With PBEsol, we obtain for monoclinic Sn₃WO₆ in No. 15 a cell volume V (80 atoms) of 1310 Å³. Calculations on rhombohedral Mg₄Au₂In in No. 166 with BEEF-vdW yield a cell volume V (hexagonal axes, 21 atoms) of 450.7 Å³ and a volume per atom of 21.46 Å³. With r²SCAN, we obtain for rhombohedral SrNiAgGa in No. 160 a cell volume V (hexagonal axes, Z = 3) of 260.5 Å³. With MACE-MPA-0 (machine-learned potential), we obtain for clinopyroxene MgGeO3 in C2/c a cell volume V (40 atoms) of 453.8 Å³ and a volume per atom of 11.34 Å³.